DFT results

Calculations on BN2Sc (Cm, monoclinic) with PET-OMAD-S (machine-learned potential) yield a volume of the unit cell (16 atoms) of 179.8 Å³ and a volume per atom of 11.24 Å³.
Calculations on Cu5Ni (P-3m1, trigonal) with DFT (r2SCAN) yield a volume of the unit cell (6 atoms) of 67.41 Å³.
Calculations on Co3GeTe4 (I-42m, tetragonal) with PET-OMat-S (machine-learned potential) yield a volume of the unit cell (16 atoms) of 404.5 Å³ and a volume per atom of 25.28 Å³.
Calculations on zinc-blende BeSe (F-43m) with PBE+D3(BJ) yield a volume of the unit cell (Z = 4) of 133.6 Å³ and a volume per atom of 16.71 Å³.
Calculations on La2N4U (Pbam, orthorhombic) with DFT (r2SCAN) yield a volume of the unit cell (Z = 2) of 226.8 Å³.
With DFT (PBEsol), we obtain for N2Ta3 (R-3c, rhombohedral) a volume of the unit cell (hexagonal axes) of 363.0 Å³ and a number of atoms in the cell of 30.
With revPBE, we obtain for O8Ta3W (Cmmm, orthorhombic) a volume of the unit cell of 286.5 Å³, a number of formula units Z of 2 and a volume per atom of 11.94 Å³.
With PET-MAD-S 1.6 (machine-learned potential), we obtain for IrNaS2 (P-3m1, trigonal) a volume of the unit cell of 71.69 Å³, a number of formula units Z of 1 and a volume per atom of 17.92 Å³.
With SevenNet-l3i5 (machine-learned potential), we obtain for Au2CuZn2Zr (C2/m, monoclinic) a volume of the unit cell (12 atoms) of 203.2 Å³ and a volume per atom of 16.93 Å³.
With rVV10, we obtain for MoS7TeW3 (P3m1, trigonal) a volume of the unit cell of 233.5 Å³ and a number of atoms in the cell of 12.
With MACE-MPA-0 (machine-learned potential), we obtain for CoO6Sr2Tc (I4/m, tetragonal) (remark: not the ground state) a volume of the unit cell (20 atoms) of 254.1 Å³.
Calculations on GeO8Zr3 (I-42m, tetragonal) with DFT (PBEsol) yield a volume of the unit cell (24 atoms) of 261.0 Å³.